DFT results

We ran PET-OMat-S (machine-learned potential) on VMoB2 [Pm] and found that its volume of the unit cell (4 atoms) is 38.98 Å³.

When Y4SeTe2 [R-3m] is calculated with r2SCAN+D3(BJ)-ATM, the unit cell volume (hexagonal axes, 21 atoms) is 602.7 Å³ and the volume per atom is 28.70 Å³.

When Zr3Se2 [Fmmm] is calculated with DFT-PBEsol, the conventional cell volume is 416.9 Å³ and the number of formula units Z is 4.

We ran B3LYP on Ga2AlB2P5 [Cm] and found that its cell volume V is 341.2 Å³ and its number of atoms in the cell is 20.